Calculations on Rb2WO2F4 [P21/m] with r²SCAN yield a r2SCAN phonon thermal conductivity in the a direction at 300 K from Boltzmann transport theory of 0.63 W/m·K, a component of the lattice thermal conductivity tensor along b at 300 K (DFT-r2SCAN, BTE) of 0.74 W/m·K, a κL,c(300 K) from DFT (r2SCAN) + phonon BTE of 0.64 W/m·K, a phonon mean free path at 50% cumulative lattice thermal conductivity at 300 K (BTE, r2SCAN) of 4.5 nm and a r2SCAN-BTE orientationally averaged lattice thermal conductivity at 300 K in the isotopically pure limit of 0.68 W/m·K.
Calculations on Li2CaBr4 [C2/m] with r2SCAN+rVV10 yield a vibrational contribution to the free energy at 50 K of 28 meV per atom, a vibrational contribution to the free energy at 100 K of 22 meV per atom, a vibrational contribution to the free energy at 200 K of -3 meV per atom, a vibrational contribution to the free energy at 298 K of -38 meV per atom, a vibrational contribution to the free energy at 600 K of -189 meV per atom and a vibrational contribution to the free energy at 1000 K of -449 meV per atom.
With r²SCAN, we obtain for AgGa5Se8 [C2] an Ag a-axis RMS displacement at 298 K of 0.156 Å, an Ag rms displacement from equilibrium along b, ⟨u_b²⟩^(1/2), at 298 K of 0.149 Å, an rms displacement of Ag along c at 298 K of 0.152 Å, a Ga a-axis RMS displacement at 298 K of 0.111 Å, a Ga rms displacement from equilibrium along b, ⟨u_b²⟩^(1/2), at 298 K of 0.106 Å and an rms displacement of Ga along c at 298 K of 0.111 Å.
With r²SCAN, we obtain for ZrPdZn2 [F-43m] a plasma energy of 3.64 eV, a Fermi velocity vF (rms) of 4.62 ×10⁵ m/s and a figure of merit ρ0λ of 18.7 ×10⁻¹⁶ Ω m².
With PBEsol, we obtain for HfTiCu3 [P4/nmm] a bulk modulus K of 149 GPa.
Calculations on YIr2In [P63/mmc] with r²SCAN (remark: doubtful: the average over energy may be far from the value at the Fermi level itself, and can even change the other way) yield a DOS within ~0.2 eV of EF of 0.938 states/eV per atom.
With optB88-vdW, we obtain for VTaSiC3 [P3m1] (-0.5% axial strain in the [1-100] direction) a DOS within ~0.2 eV of EF of 0.474 states/eV per atom.
With r²SCAN, we obtain for a-Mo41W19B40 (at.%) (remark: a learned potential made the glass; this method failed its lab check) a total thermal conductivity (300 K) of 5.44 W/m·K, an electron thermal conductivity at 300 K of 4.88 W/m·K and a phonon thermal conductivity at 300 K of 0.56 W/m·K.
With r²SCAN, we obtain for La5Pd2Al [I4/mcm] a bandwidth of hyperbolic dispersion of 0.00 eV and an average interband ε₂ between 800 and 2500 nm of 55.
Calculations on rock-salt TiC [Fm-3m] (+2% uniaxial strain along [111], other dimensions held) with HSE06 (remark: without LO-TO splitting) yield an ω_max(Γ) of 516 1/cm.
Calculations on AgMnIrO6 [P-31c] with HSE06 yield a calculated single-spin-channel band gap of 0.68 eV.
With r2SCAN+rVV10, we obtain for SbAsS3 [Pnma] a bulk modulus B of 22 GPa.
With r2SCAN+rVV10, we obtain for RuPtSb6 [C2/m] a minimum ruthenium–antimony bond distance d_min of 2.60 Å and a minimum platinum–antimony bond distance d_min of 2.66 Å.
With r2SCAN+SOC, we obtain for positive charge carriers (holes) in Ba2Cu2S3 [C2/m] (remark: The undoped crystal's own electrons and holes change the coefficient by 10 μV/K or more up to 10¹⁸ per cm³ at 600 K and up to 10¹⁹ at 900 K, and the second set's often at heavier doping and lower temperature too. Those values, of which some even have their sign reversed, hang on the gap, and on giving electrons and holes the same relaxation time. r2SCAN usually makes a gap too narrow. HSE06 gives these bands a gap of 1.49 eV) a S (600 K, doping 1e+18 cm⁻³) of 604 μV K⁻¹, a S (600 K, doping 1e+19 cm⁻³) of 488 μV K⁻¹, a S (600 K, doping 1e+20 cm⁻³) of 295 μV K⁻¹ and a S (600 K, doping 1e+21 cm⁻³) of 132 μV K⁻¹.
Calculations on MoCr2PtN [P4/mmm] with r²SCAN yield a main component Vzz of the EFG tensor at Mo of -14.8 ×10²¹ V/m², an electric field gradient asymmetry η at the molybdenum nucleus of 0.00, an absolute value of the nuclear quadrupole coupling constant of molybdenum of 7.89 MHz, a highest Mo NQR frequency of 2.37 MHz, a main component Vzz of the EFG tensor at Cr of -3.52 ×10²¹ V/m² and an electric field gradient asymmetry η at the chromium nucleus of 0.48.
With r²SCAN, we obtain for RhIrCuSn [F-43m] an enthalpy of formation of -0.20 eV per atom.
With HSE06, we obtain for Pt6SnPb [Fm-3m] (superlattice period 1 + 1) a DOS within ~0.4 eV of EF of 0.218 states/eV per atom.
Calculations on Na2CrO4(010) surface [Cmcm] (outermost layer a half-occupied layer of O, subsurface Na, from the bulk band edges) with HSE06 yield a surface ionisation energy of 8.13 eV.
With r2SCAN with HSE06 band edges, we obtain for Co on Ga's site in GaAlP2 [I-42d] (in the growth that favours it most) a defect formation energy of the +2 charge state for EF at the valence band edge of 1.92 eV, a defect formation energy of the +1 charge state for EF at the valence band edge of 1.76 eV, a defect formation energy of the 0 charge state for EF at the valence band edge of 1.94 eV, a defect formation energy of the -1 charge state for EF at the valence band edge of 2.57 eV and a defect formation energy of the -2 charge state for EF at the valence band edge of 4.95 eV.
Calculations on ZrGe2O6 [P-31m] (temperature: 600 K) with r²SCAN yield a κ_lat (a axis) of 8.4 W/m·K, a b-axis lattice thermal conductivity of 8.4 W/m·K and a lattice thermal conductivity along the c axis of 7.5 W/m·K.
Calculations on ordered Mg0.25Hg0.75S0.5Te0.25Se0.25 [Pm] with HSE06 yield a calculated bandgap of 0.44 eV.
With r2SCAN+rVV10, we obtain for MnIn2SbSe6 [C2/c] a Sb 5s-band center vs. EF (occupied states) of -8.42 eV, a number of 5p electrons per antimony atom in filled states of 2.4, a number of 4p electrons per selenium atom in filled states of 4.6 and a Se 4p-band center vs. EF (occupied states) of -2.75 eV.
With HSE06, we obtain for a F atom occupying an O lattice site (F(O)) in cubic HfV2O7 [Pa-3] (24d site (0.06, 0.7, 0.41)) (remark: further charges may be stable) a (+/0) defect level above the top of the valence band of 2.86 eV and a donor ionization energy (+/0) of 1.29 eV.
Calculations on KAlP4O12 [C2/m] (at 300 K) with r²SCAN yield a κ-weighted median phonon group velocity for transport along the least conductive direction of 1.4 km/s.
Calculations on a F atom occupying a Te lattice site (FTe) in ordered GeTe0.25Se0.75 [R3m] with r2SCAN+rVV10 with HSE06 band edges (remark: further charges may be stable) yield a (+/−) defect level above the top of the valence band of 0.34 eV and a (+/−) defect level below the bottom of the conduction band of 0.03 eV.
With the bands' velocities (r2SCAN, with PBEsol's spin-orbit correction), we obtain for Lu2CoGe6 [Amm2] a ħω_p (r2SCAN, incl. any SOC correction) of 3.96 eV.
With optB88-vdW, we obtain for Ba2CaN2 [I4/mmm] a calculated bandgap of 0.00 eV.
With HSE06+SOC, we obtain for Bi2Se2S [Immm] a c-axis electrical conductivity per relaxation time σ/τ of the undoped material at 300 K of 0.059 ×10¹⁸ per Ω m s, a c-axis electrical conductivity per relaxation time σ/τ of the undoped material at 600 K of 0.48 ×10¹⁸ per Ω m s and a c-axis electrical conductivity per relaxation time σ/τ of the undoped material at 900 K of 1.5 ×10¹⁸ per Ω m s.
Calculations on MgSc2Pt2 [Immm] with PBEsol yield a lowest ω_opt(Γ) (< 0 if imaginary) of 96.50 1/cm, a dimensionless electron–phonon coupling λel-ph of 0.469 and a mean free path le of conduction electrons at 300 K of 4.177 nm.
Calculations on P on O's site in amorphous InGaZnO4 with HSE06 (remark: this method failed its lab check; a learned potential made the glass) yield a CTL standard deviation across sites, (0/-1), relative to E_VBM of 0.36 eV and a CTL standard deviation across sites, (+1/-1), relative to E_VBM of 0.30 eV.
Calculations on CaPt2Si3 [C2/m] with r²SCAN yield an enthalpy of formation of -0.75 eV per atom.
Calculations on TaCuAl [Imma] with PBEsol+SOC yield a DOS within ~0.2 eV of EF of 0.553 states/eV per atom.